First-principles data

K2 O8 Pd1 S2 in P1̄ by DFT (r2SCAN) → electrons per atom (filled shells, O 2p) 4.9, band centre from the valence band top (filled shells, O 2p) -3.70 eV
La₂O₂Se (lanthanum oxyselenide) in P6₃/mmc by DFT (r2SCAN) → electrons per atom (filled shells, La 5d) 1.3, band centre from the valence band top (filled shells, La 5d) -2.73 eV, electrons per atom (filled shells, La 4f) 0.2, band centre from the valence band top (filled shells, La 4f) -1.92 eV, electrons per atom (filled shells, O 2p) 4.7, band centre from the valence band top (filled shells, O 2p) -2.69 eV
ScSeS in P21 by DFT (r2SCAN) → electrons per atom (filled shells, Sc 3d) 1.6, electrons per atom (filled shells, Se 4p) 4.4, band centre from the Fermi level (filled shells, Se 4p) -3.15 eV, electrons per atom (filled shells, S 3p) 4.8, band centre from the Fermi level (filled shells, S 3p) -2.95 eV
As1 Ba1 Bi1 in P2₁/m by r2SCAN+rVV10 → electrons per atom (filled shells, Ba 5p) 6.0, band centre from the Fermi level (filled shells, Ba 5p) -13.57 eV, electrons per atom (filled shells, Bi 6s) 1.8, band centre from the Fermi level (filled shells, Bi 6s) -10.34 eV, electrons per atom (filled shells, Bi 6p) 3.6, band centre from the Fermi level (filled shells, Bi 6p) -1.88 eV